Compound & Space group & Functional & Lowest optical vibration [cm⁻¹] \\
\hline
Na2Gd3VW4O20 & I-4 & r2SCAN meta-GGA & 51 \\